Cu2NiCr3Se8 in R-3m by DFT-r2SCAN -> unit cell volume (hexagonal axes, 42 atoms) 821.1 Å³, volume per atom 19.55 Å³
LuFBr2 in Immm, No. 71 by rVV10 -> unit cell volume 218.7 Å³, number of atoms in the cell 8
NbTi2MoB4 in Amm2, No. 38 by DFT-HSE06 -> unit-cell volume 167.4 Å³, number of atoms in the cell 16
BaMo2O4 in Imma, No. 74 by DFT-HSE06 -> unit cell volume (28 atoms) 408.5 Å³